- Sr2TaPt4Si3 [P-4m2]: r2SCAN+SOC cell volume 189.4 Å³, number of atoms in the cell 10, volume per atom 18.94 Å³
- rhombohedral NaNbO3 [R3m]: GGA-PBEsol cell volume (hexagonal axes) 185.4 Å³, number of formula units Z 3, volume per atom 12.36 Å³
- monoclinic Mo2S3Te [Cm]: PET-OMat-S+D3(BJ) (machine-learned potential) cell volume 461.2 Å³, number of formula units Z 4
- monoclinic Sr2CdB2O6 [C2/m]: SevenNet-0 (machine-learned potential) cell volume (22 atoms) 281.8 Å³
- tetragonal CrFeZn2 [P4/mmm]: GGA-PBEsol (remark: not the ground state) cell volume (4 atoms) 51.06 Å³
- 3R-MoTe2 [R3m]: PBE+D2 cell volume (hexagonal axes) 228.8 Å³, number of atoms in the cell 9, volume per atom 25.42 Å³
- tetragonal Cu2PSe4 [I-42m]: GGA-PBEsol cell volume (Z = 2) 302.0 Å³, volume per atom 21.57 Å³
- tetragonal TaGeSi [I4mm]: GGA-PBE cell volume (Z = 2) 93.67 Å³, volume per atom 15.61 Å³
- Ti2VW [Fm-3m]: r²SCAN cell volume (Z = 4) 254.6 Å³, volume per atom 15.91 Å³
- monoclinic Zr2I3Br3 [Pm]: PBE+D3(BJ) cell volume 270.7 Å³, number of formula units Z 1, volume per atom 33.84 Å³
- Sr3BiO5 [P1]: r²SCAN cell volume (18 atoms) 324.0 Å³, volume per atom 18.00 Å³
- orthorhombic Fe3PdPtNi7 [Pmmm]: HSE12s (remark: doubtful: the cell isn't fully relaxed) cell volume 157.8 Å³, number of formula units Z 1
- hexagonal Ni3Ge [P63/mmc]: PET-OMat-S (machine-learned potential) cell volume (8 atoms) 90.92 Å³
- tetragonal perovskite PbTiO3: GGA-PBEsol (remark: doubtful: it relaxed to a cell whose proportions differ from the given one's by over 8%) cell volume (Z = 1) 63.50 Å³
- orthorhombic ordered CdSe0.5S0.5 [Pmc21]: rSCAN cell volume (8 atoms) 216.7 Å³
- tetragonal ScZr2Ti2 [P4/mbm]: r²SCAN cell volume (10 atoms) 213.2 Å³
- trigonal SrAlInGe2O8 [P3]: r²SCAN cell volume (Z = 1) 203.6 Å³
- tetragonal NbP [I41md]: PET-OMAD-S (machine-learned potential) cell volume 124.6 Å³, number of atoms in the cell 8, volume per atom 15.57 Å³
- orthorhombic V3IrRh [Cmcm]: r²SCAN cell volume 272.1 Å³, number of formula units Z 4, volume per atom 13.60 Å³
- monoclinic Sr2LuWO6 [C2/m]: HSE cell volume 271.7 Å³, number of formula units Z 2
- tetragonal TiCuSiP [P4/nmm]: r²SCAN cell volume (Z = 2) 109.0 Å³
- cubic CaMn7O12 [Im-3]: r²SCAN cell volume (Z = 2) 398.4 Å³
- hexagonal CdTe: MACE-MPA-0+D3(BJ) (machine-learned potential) cell volume (Z = 2) 140.6 Å³, volume per atom 35.15 Å³
- tetragonal InGa2AlSb4 [I-4]: LDA cell volume (16 atoms) 466.1 Å³
- Si29S [I-4]: r²SCAN cell volume (Z = 2) 1208 Å³
- CoPt4Ni4 [I4/mmm]: GGA-PBEsol cell volume (18 atoms) 228.7 Å³
- chalcopyrite AgAlS2: r²SCAN cell volume (16 atoms) 339.7 Å³
- tetragonal SbB4As3O16 [P-4]: r2SCAN+rVV10 cell volume 277.4 Å³, number of formula units Z 1
- Gd3Nb4O3 [P21/m]: r²SCAN cell volume (Z = 8) 1277 Å³
- Tm2Pd2In [P4/mbm]: PET-OMat-S (machine-learned potential) cell volume (10 atoms) 216.0 Å³
- tetragonal NbRu2In [I4/mmm]: GGA-PBEsol cell volume (Z = 2) 125.3 Å³, volume per atom 15.66 Å³
- MgRu4Sn3 [Im-3m]: r²SCAN cell volume 254.4 Å³, number of formula units Z 2